First-principles data

Compound, Symmetry, Case, Theory, Remark, Result, expt.
BaPt2Cu, "R-3m, no. 166", -, r2SCAN meta-GGA, -, calculated fundamental gap including spin–orbit effects 0.00 eV, -
Ta12O29(PO4), "C2, no. 5", -, r2SCAN meta-GGA, -, calculated fundamental gap including spin–orbit effects 0.00 eV, -
Ba8PdAu4, "R-3m, no. 166", -, r2SCAN meta-GGA, -, calculated fundamental gap including spin–orbit effects 0.00 eV, -
PbZr2O2, "I4/mmm, no. 139", -, HSE06 hybrid DFT, -, calculated fundamental gap including spin–orbit effects 0.00 eV, -
Au8Sn3, C2/m, -, r2SCAN meta-GGA, -, calculated fundamental gap including spin–orbit effects 0.00 eV, -
Ca2Rh4Ga3Sn, P-4m2, -, r2SCAN meta-GGA, -, calculated fundamental gap including spin–orbit effects 0.00 eV, -
Sm2Tl, "Pmmn, no. 59", -, r2SCAN meta-GGA, 4f levels left out, calculated fundamental gap including spin–orbit effects 0.00 eV, -
CeRhIrGe2, "P4/nmm, no. 129", -, r2SCAN meta-GGA, -, calculated fundamental gap including spin–orbit effects 0.00 eV, -
Li4Sm3TbTe8, "R-3m, no. 166", -, HSE06 hybrid DFT, 4f levels left out, calculated fundamental gap including spin–orbit effects 1.13 eV, -
Ti5Ga2Sb, "I4/mcm, no. 140", -, r2SCAN meta-GGA, -, calculated fundamental gap including spin–orbit effects 0.00 eV, -
Cu0.25Ag0.75AlTe2, I-42d, random alloy, HSE06 hybrid DFT, -, calculated fundamental gap including spin–orbit effects 1.97 eV; calculated bowing parameter b of the energy gap 0.21 eV, -
CaPtGa, "P-62m, no. 189", -, r2SCAN meta-GGA, -, calculated fundamental gap including spin–orbit effects 0.00 eV, -
Hf(S1−xOx)2 (x = 0.372), "P-3m1, no. 164", substitutionally disordered alloy, HSE06 hybrid DFT, -, calculated fundamental gap including spin–orbit effects 2.71 eV, -
MgRu2Sn2, "P4/mbm, no. 127", -, r2SCAN meta-GGA, -, calculated fundamental gap including spin–orbit effects 0.00 eV, -
LaMgAuSn, F-43m, -, HSE06 hybrid DFT, -, calculated fundamental gap including spin–orbit effects 0.00 eV, -
MgIn12Bi3, "P4/mmm, no. 123", -, r2SCAN meta-GGA, -, calculated fundamental gap including spin–orbit effects 0.00 eV, -
Sn12Ge11TeO48, "P2/m, no. 10", -, B3LYP, -, calculated fundamental gap including spin–orbit effects 1.86 eV, -
BaPtAs2, "P2/m, no. 10", -, HSE06 hybrid DFT, -, calculated fundamental gap including spin–orbit effects 0.00 eV, -
GaxAl1−xAs (x = 0.636), "F-43m, no. 216", substitutionally disordered alloy, HSE06 hybrid DFT, -, calculated fundamental gap including spin–orbit effects 1.75 eV; calculated bowing parameter b of the energy gap 0.23 eV, -
indium nitride, "P63mc, no. 186", -, r2SCAN+rVV10, -, calculated spin-orbit-corrected bandgap Eg 0.05 eV, InN (phase not stated): band gap 0.7 eV (typical value)
Ba2CaPaO6, "P21/c, no. 14", -, r2SCAN meta-GGA, -, calculated fundamental gap including spin–orbit effects 0.00 eV, -
LaPt3Al6, "P21/m, no. 11", -, r2SCAN meta-GGA, -, calculated fundamental gap including spin–orbit effects 0.00 eV, -
Ba2Mg2SnSi, "P4mm, no. 99", -, HSE06 hybrid DFT, -, calculated fundamental gap including spin–orbit effects 0.00 eV, -
Cu2ZnSi0.875Ge0.125S4, Pmn21, random alloy, HSE06 hybrid DFT, -, calculated fundamental gap including spin–orbit effects 2.42 eV; calculated bowing parameter b of the energy gap 1.25 eV, -